[DFT-r2SCAN] AlB2N2P in P3m1, -3% biaxial strain in the (0001) plane, other dimensions held: strain energy = 29.45 meV atom⁻¹, average in-plane stress (tensile positive) = -17.17 GPa
[r²SCAN+U] ZrVO7P in R3: crystal density = 2.71 g/cm³, energy relative to the most stable decomposition products = -3 meV atom⁻¹
[RPBE] MoTiN2 in P63/mmc: N(E) within ~0.2 eV of E_F = 0.615 states/eV per atom
[DFT-PBEsol] NbHf2CN2 in I4mm (remark: without LO-TO splitting): highest phonon wavenumber at q = 0 (without LO–TO splitting) = 610 1/cm